Q: What does DFT-r2SCAN give for Ru2PO5 (space group I41/amd)?
A: The optical constant k at λ = 589 nm is 0.674, the optical constant n at 193 nm is 2.395 and the optical constant k at λ = 193 nm is 0.796.